Formula; Symmetry; Method; Result
YSi2NbO8; I-4m2; r²SCAN; "volume of the unit cell 265.3 Å³; number of formula units Z 2"
Na4P2S6; C2/m, No. 12; r²SCAN+rVV10; "unit cell volume 530.6 Å³; number of formula units Z 2"